DFT results

r²SCAN+rVV10 run on CoGa₃ (001) (P4₂/mnm) on AlSb (100) (F4̄3m) finished: shortest interatomic distance across the interface = 2.30 Å, interface dipole barrier = -0.711 eV